formula & symmetry & case & method & remark & result \\
\hline
tetragonal La5Ge3N & I4/mcm, #140 & - & r2SCAN & - & shear modulus 34.4 GPa; modulus of elasticity 82.4 GPa; Poisson's ratio ν 0.20; density 6.17 g/cm^3; inverse volume compressibility 45.0 GPa; universal anisotropy 0.38 \\
K2SnSb2Se6 & P-3 & - & r2SCAN+rVV10 & - & mean atoms-in-molecules (AIM) charge on K 0.82 e; mean atoms-in-molecules (AIM) charge on Sn 1.41 e; mean atoms-in-molecules (AIM) charge on Sb 0.92 e; mean atoms-in-molecules (AIM) charge on Se -0.81 e \\
triclinic C26H18I2N2Pd & P-1, #2 & - & r2SCAN+rVV10 & - & average QTAIM atomic volume of N 11.6 Å3; average QTAIM atomic volume of H 6.4 Å3; average QTAIM atomic volume of Pd 17.7 Å3; average QTAIM atomic volume of C 10.6 Å3; average QTAIM atomic volume of I 49.4 Å3 \\
monoclinic Ag8Cd4Ge3NbTe12Se4(20-1) slab & Cm, #8 & - & r2SCAN+rVV10 & - & specific surface energy 0.38 J/m² \\
tetragonal EuNi9In2 & P4/mbm, #127 & - & r2SCAN & - & mean atoms-in-molecules (AIM) charge on Eu 1.34 e; mean atoms-in-molecules (AIM) charge on Ni -0.24 e; mean atoms-in-molecules (AIM) charge on In 0.42 e \\
orthorhombic TlSn2Br5 & Pna2_1, #33 & - & HSE06 with spin-orbit coupling where it matters, averaged at 300 K & - & average hole effective mass (HSE06) 1.66 m0 \\
hexagonal Lu3NiGa2Ge3 & P-62m, #189 & - & r2SCAN & - & a 6.873 Å; c lattice constant 4.038 Å; density 9.457 g/cm^3; mean NN distance 2.648 Å; average bond length from Ge to its 12 closest atoms 2.934 Å \\
tetragonal BaZn2P2 & I4/mmm, #139 & T/K = 300 & r2SCAN & - & lattice thermal conductivity 3.2 W/m·K; k_L (no isotope scattering) 3.3 W/m·K; polycrystalline lattice thermal conductivity (100 nm grain size) 2.3 W/m·K; phonon thermal diffusivity 1.8 mm²/s; constant-volume volumetric heat capacity ρc_v 1.83 MJ/(m³ K); specific-heat-weighted anharmonic phonon linewidth in percent of frequency 3.0 \\
hexagonal Mg3BN3 & P6_3/m, #176 & P = 12 GPa & WC & - & calculated E_gap 2.45 eV \\
ScTe2 & Immm & - & r2SCAN & - & ħω_ph at 50% of cumulative ρ(77 K) 9.9 meV \\
orthorhombic ordered Ba0.5Ca0.5O & Pnma, #62 & N at the O position, growth environment most conducive to this defect, lattice site 4c (0.22, 0.25, 0.48) & r2SCAN with HSE06 band edges & - & defect formation energy with E_F halfway between the VBM and CBM 1.31 eV \\
trigonal CaZn7O8 & P3m1, #156 & T/K = 300 & r2SCAN & - & cubic anharmonic force as a percentage of the harmonic force at classical thermal displacements 22; percentage of the inverse lifetime of heat-carrying phonons due to four-phonon collisions 10 \\
NaYNiWO6 & P21 & - & r2SCAN+U and HSE06 & - & static ε_r 15.6 \\
orthorhombic KLaSi(CN2)4 & P2_12_12, #18 & - & r2SCAN & - & phonon contribution to the Helmholtz free energy (T = 50 K) 110 meV/atom; phonon contribution to the Helmholtz free energy (T = 100 K) 108 meV/atom; phonon contribution to the Helmholtz free energy (T = 200 K) 97 meV/atom; phonon contribution to the Helmholtz free energy (T = 298 K) 80 meV/atom; phonon contribution to the Helmholtz free energy (T = 600 K) -2 meV/atom; phonon contribution to the Helmholtz free energy (T = 1000 K) -161 meV/atom \\
orthorhombic Sc4AuGeC & Cmcm, #63 & - & r2SCAN & - & Fermi-level density of states g(E_F) in the presence of SOC 0.47 per eV per atom \\
monoclinic Ti2Ta2Cr2C3 & C2/m, #12 & - & optB88-vdW & - & electronic density of states near the Fermi level (within about 0.2 eV) 0.438 states/eV per atom \\
Y2CuGa & - & slab cut parallel to the (110) plane, thickness of about 7 Å, with substitution of the outermost Ga by In & PBEsol & doubtful & electronic density of states near the Fermi level (within about 0.2 eV) 0.666 states/eV per atom \\
tetragonal Fe3Pt4Ag & P4/mmm, #123 & - & r2SCAN & - & abs(m_spin) on Fe (SOC) 3.32 μB; total m_s (with SOC) 10.99 μB per formula unit \\
rhombohedral MgGe(OH)6 & R-3, #148 & - & HSE06+D3 & - & calculated direct band gap 6.99 eV; density 3.23 g/cm^3; E_hull (compound itself excluded from the hull) -4 meV/atom \\
cubic Sr2P7Br & P2_13, #198 & - & r2SCAN & - & optical dielectric constant 6.12; ε_ionic 18.0; refractive index n 2.47; linear birefringence 0.000; sub-bandgap reflectance 0.180; electronic polarisability 36.4 Å³ per formula unit \\
Tb3Cu4Sn4 & Immm & - & r2SCAN & - & number of 5p electrons per tin atom in filled states 3.2; centroid of the occupied Sn 5p PDOS (E_F = 0) -2.72 eV \\
rhombohedral Zr2WTi2C5 & R3m, #160 & +2% axial strain along [0001] at fixed cross-section & r2SCAN & - & calculated E_gap 0.00 eV \\
monoclinic AgPbCl3 & Cm, #8 & - & r2SCAN shifted to the HSE06 gap + SOC & - & refractive index along the a axis at 589 nm 2.13; refractive index for 589 nm light polarised parallel to the b-axis 2.22; n(589 nm, E ⊥ ab) 2.24 \\
In2SbAs & P-4m2 & interstitial H & the study of a defect in HSE06 (with r2SCAN+rVV10's lattice and size correction) & - & HSE06 defect formation energy of interstitial hydrogen in the +1 charge state (Fermi level at the VBM, H2 gas reservoir) 1.13 eV \\